Simulation summary

CaCd2In (space group Fm-3m, No. 225) by DFT (r2SCAN) -> volume of the unit cell 385.6 Å³, number of formula units Z 4